Simulation summary

- intermetallic Ca2Mg15In2 [R-3m, rhombohedral]: r2SCAN energy above hull 57 meV/atom, cohesive energy 1.90 eV/atom, states at Fermi level 0.34 per eV per atom, unenhanced Sommerfeld coefficient 15.2 mJ/(mol K²), density 2.39 g/cm³
- AuAl2 with Ag on 1 of 7 Au sites and In on 7 of 14 Al sites: r2SCAN (remark: it fails the test of stability) volume change on forming from the elements 4.08 %, heat of formation -0.3057 eV/atom, energy above competing phases 0.0537 eV/atom
- intermetallic BaCaSn [Pnma, orthorhombic]: r2SCAN vibrational entropy (50 K) 25.8 J/(mol K), vibrational entropy (100 K) 61.8 J/(mol K), vibrational entropy (200 K) 108.6 J/(mol K), vibrational entropy (298 K) 137.4 J/(mol K), vibrational entropy (600 K) 189.0 J/(mol K), vibrational entropy (1000 K) 227.1 J/(mol K)
- ScRhGe (scandium rhodium germanide) [P-62m, hexagonal]: PBEsol+DMFT electronic heat capacity coefficient γ 3.039 mJ/(mol K²)
- PdAuGa2 [P21/m]: r2SCAN energy above hull 102 meV/atom, cohesive energy 3.64 eV/atom, states at Fermi level 0.28 per eV per atom, unenhanced Sommerfeld coefficient 2.64 mJ/(mol K²), density 11.51 g/cm³, formation energy with spin-orbit coupling -0.341 eV/atom
- LaNiON [Pmmm, orthorhombic]: PBEsol+DMFT electronic heat capacity coefficient γ 6.292 mJ/(mol K²)
- Ag2CuAsS4 [I-4, tetragonal]: r2SCAN vibrational entropy (50 K) 56.0 J/(mol K), vibrational entropy (100 K) 121.6 J/(mol K), vibrational entropy (200 K) 223.2 J/(mol K), vibrational entropy (298 K) 293.6 J/(mol K), vibrational entropy (600 K) 427.2 J/(mol K), vibrational entropy (1000 K) 528.0 J/(mol K)
- intermetallic La2Pd3Al9 [Cmcm, orthorhombic]: r2SCAN energy above hull 21 meV/atom, cohesive energy 4.45 eV/atom, states at Fermi level 0.41 per eV per atom, unenhanced Sommerfeld coefficient 13.6 mJ/(mol K²), density 5.55 g/cm³
- intermetallic Fe3Ni5 [Cmmm, orthorhombic]: r2SCAN energy above hull 13 meV/atom, cohesive energy 4.76 eV/atom, states at Fermi level 0.51 per eV per atom, unenhanced Sommerfeld coefficient 9.68 mJ/(mol K²), density 8.68 g/cm³
- KPu4S8 [C2/m]: r²SCAN+rVV10 energy above hull 114 meV/atom, cohesive energy 4.88 eV/atom, states at Fermi level 0.88 per eV per atom, unenhanced Sommerfeld coefficient 26.9 mJ/(mol K²), density 5.03 g/cm³, formation energy with spin-orbit coupling -1.792 eV/atom
- intermetallic Mn4Al3, thin (001)-oriented layer, t_film ≈ 10 Å, surface ∥ parent {100}_cubic, outermost Al → In: PBEsol+DMFT electronic heat capacity coefficient γ 31.836 mJ/(mol K²)
- IrNiSi (iridium nickel silicide) [P4/nmm, tetragonal], 1.5 GPa: PBEsol+DMFT electronic heat capacity coefficient γ 7.188 mJ/(mol K²)
- SrAuAl [P-6m2]: r2SCAN energy above hull 48 meV/atom, cohesive energy 3.57 eV/atom, states at Fermi level 0.58 per eV per atom, unenhanced Sommerfeld coefficient 4.08 mJ/(mol K²), density 6.65 g/cm³, formation energy with spin-orbit coupling -0.656 eV/atom
- Ba4P (barium phosphide) [Cm, monoclinic]: r²SCAN+rVV10 energy above hull 38 meV/atom, cohesive energy 3.09 eV/atom, states at Fermi level 0.58 per eV per atom, unenhanced Sommerfeld coefficient 6.80 mJ/(mol K²), density 3.95 g/cm³
- MgTi(BO3)2 [R-3, rhombohedral]: r²SCAN, quasi-harmonic to first order, at constant pressure, with the electrons' part, if any heat capacity at constant pressure at 300 K by r2SCAN 155 J/(mol K)
- intermetallic CeNiTl [P-62m, hexagonal], element: Ni: PBEsol, harmonic ratio of the lowest phonon gap's upper edge to its lower (1 if there is no gap) by PBEsol 1.26, zero-point energy by PBEsol 19.8 meV per atom, vibrational entropy at 298 K by PBEsol 131.7 J/(mol K), mean frequency of Ni's vibrations by PBEsol 126 cm⁻¹, mean force constant of Ni by PBEsol 59 N/m, root-mean-square displacement of Ni along one axis at 0 K by PBEsol 0.0508 Å
- RbCuCrTe2Se [P21/m, monoclinic]: r²SCAN+rVV10 energy above hull 56 meV/atom, cohesive energy 3.38 eV/atom, states at Fermi level 0.29 per eV per atom, unenhanced Sommerfeld coefficient 4.08 mJ/(mol K²), density 5.44 g/cm³, formation energy with spin-orbit coupling -0.642 eV/atom
- YB3O6 [P-1, triclinic]: r²SCAN+rVV10, harmonic ratio of the lowest phonon gap's upper edge to its lower (1 if there is no gap) by r2SCAN 1.02, zero-point energy by r2SCAN 114.3 meV per atom, vibrational entropy at 298 K by r2SCAN 126 J/(mol K)
- Pb3TiO5 (lead titanium oxide) [P21, monoclinic]: r2SCAN vibrational entropy (50 K) 46.8 J/(mol K), vibrational entropy (100 K) 107.1 J/(mol K), vibrational entropy (200 K) 201.6 J/(mol K), vibrational entropy (298 K) 271.8 J/(mol K), vibrational entropy (600 K) 413.1 J/(mol K), vibrational entropy (1000 K) 523.8 J/(mol K)
- intermetallic In5Ga7 [P1, triclinic]: r2SCAN cohesive energy 2.60 eV/atom, states at Fermi level 0.35 per eV per atom, unenhanced Sommerfeld coefficient 9.8 mJ/(mol K²), density 6.64 g/cm³
- Rb2PaTe3O12 [R-3m, rhombohedral]: r2SCAN energy above hull 0.0 meV/atom, cohesive energy 4.52 eV/atom, states at Fermi level 0.08 per eV per atom, unenhanced Sommerfeld coefficient 3.4 mJ/(mol K²), density 5.45 g/cm³, formation energy with spin-orbit coupling -1.801 eV/atom
- intermetallic Fe5Rh2Pd2 [C2/m, monoclinic]: r2SCAN energy above hull 136 meV/atom, cohesive energy 4.76 eV/atom, states at Fermi level 0.71 per eV per atom, unenhanced Sommerfeld coefficient 15.12 mJ/(mol K²), density 9.62 g/cm³
- CdHg2S3 (cadmium mercury sulfide) [I-4m2, tetragonal]: PET-OMAD-S (machine-learned potential) lowest optical phonon at the zone centre (negative if imaginary) 24.24 cm⁻¹, mean linear thermal expansion coefficient at 300 K 2.268 10⁻⁶/K, mean Grüneisen parameter at 300 K 0.261, heat capacity at constant pressure at 300 K 140.52 J/(mol K), entropy at 298.15 K 252.12 J/(mol K)
- Y4BS3 [Cmmm, orthorhombic]: r²SCAN, harmonic ratio of the lowest phonon gap's upper edge to its lower (1 if there is no gap) by r2SCAN 1.07, zero-point energy by r2SCAN 41.4 meV per atom, vibrational entropy at 298 K by r2SCAN 217.6 J/(mol K)